Calculated properties

Bi$_2$Pb$_3$Si$_3$O$_{12}$ [#4] | r²SCAN | total spin moment per formula unit: 0.00 μB
In$_6$PtGe$_2$O$_9$ [#225] | r²SCAN | total spin moment per formula unit: 0.00 μB
rutile vanadium(IV) oxide | GGA-PBE | total spin moment per formula unit: 1.00 μB
CuNaS [#62] | r2SCAN+rVV10 | total spin moment per formula unit: 0.00 μB
VIn$_2$Te$_4$ [#164] | r2SCAN+rVV10 | total spin moment per formula unit: 0.00 μB
LiNbO3-type gallium iron oxide | r2SCAN+rVV10 | total spin moment per formula unit: 0.00 μB
MnPbCl$_6$ [#51] | r²SCAN (remark: another spin order may be lower) | total spin moment per formula unit: 3.95 μB
Ga$_2$CaH$_2$ [#164] | r²SCAN | total spin moment per formula unit: 0.00 μB
defect chalcopyrite cadmium gallium telluride | r²SCAN | total spin moment per formula unit: 0.00 μB
Zn$_3$CdSe$_4$ [#215] | HSE | total spin moment per formula unit: 0.00 μB
InCl3 [C2/m] | GGA-PBE | total spin moment per formula unit: 0.00 μB
Bi$_3$Li$_4$ [#47] | vdW-DF3-opt2 | total spin moment per formula unit: 0.00 μB